First-principles data

Q: What does DFT-HSE06 give for Zn$_{3}$HgS$_{2}$Se$_{2}$ (Pm)?
A: The unit cell volume is 183.7 Å³, the number of formula units Z is 1 and the volume per atom is 22.96 Å³.

Q: What does PET-OMat-S (machine-learned potential) give for Y4BSeS2 (Cmmm)?
A: The unit cell volume is 344.9 Å³, the number of formula units Z is 2 and the volume per atom is 21.56 Å³.

Q: What does DFT-r2SCAN give for Mg2PBr (P-6m2)?
A: The unit-cell volume is 97.24 Å³ and the number of atoms in the cell is 4.

Task: estimate the r2SCAN+rVV10 result for Ga$_{2}$InSb$_{2}$As (Cmc2$_{1}$).
Answer: volume of the conventional unit cell 676.8 Å³ and number of atoms in the cell 24

Task: estimate the r2SCAN+D4 result for Mg$_{2}$SrO$_{3}$ (Immm).
Answer: volume of the conventional unit cell 145.4 Å³, number of atoms in the cell 12 and volume per atom 12.12 Å³

Q: What does DFT-r2SCAN give for FeNi$_{2}$Nb (P4/mmm)?
A: The volume of the conventional unit cell (Z = 1) is 51.40 Å³ and the volume per atom is 12.85 Å³.

Task: estimate the optB88-vdW result for indium bismuthide (P4/nmm).
Answer: unit cell volume (Z = 2) 130.2 Å³

Task: estimate the DFT (LDA) result for Mn2HfZr2S8 (C2/m) (remark: doubtful).
Answer: cell volume V (Z = 2) 471.4 Å³

Q: What does DFT (LDA) give for SnGeSiO$_{6}$ (P2)?
A: The conventional cell volume (9 atoms) is 152.6 Å³.

Task: estimate the DFT-r2SCAN result for Mo$_{2}$HfTaP$_{4}$ (Pmm2).
Answer: conventional cell volume 124.8 Å³ and number of atoms in the cell 8

Q: What does SevenNet-l3i5 (machine-learned potential) give for CrZr$_{3}$Si$_{4}$C$_{8}$ (P1)?
A: The unit-cell volume (Z = 1) is 199.6 Å³ and the volume per atom is 12.48 Å³.

Task: estimate the r2SCAN+U result for V$_{2}$CsF$_{6}$ (P6$_{3}$/mmc).
Answer: unit cell volume (18 atoms) 299.9 Å³

Q: What does r2SCAN+rVV10 give for Sn$_{2}$Ca$_{6}$NCl (Fm-3m)?
A: The unit cell volume (Z = 4) is 1027 Å³ and the volume per atom is 25.68 Å³.

Q: What does PET-OMAD-S+D3(BJ) (machine-learned potential) give for AlZnAgTe$_{3}$ (P1)?
A: The conventional cell volume is 169.9 Å³ and the number of formula units Z is 1.

Q: What does DFT-r2SCAN give for TiLaAgO$_{4}$ (P4/nmm)?
A: The volume of the conventional unit cell is 195.1 Å³ and the number of atoms in the cell is 14.

Q: What does DFT-r2SCAN give for CdPb$_{3}$SSe$_{3}$ (R3m)?
A: The volume of the unit cell (hexagonal axes) is 647.8 Å³ and the number of formula units Z is 3.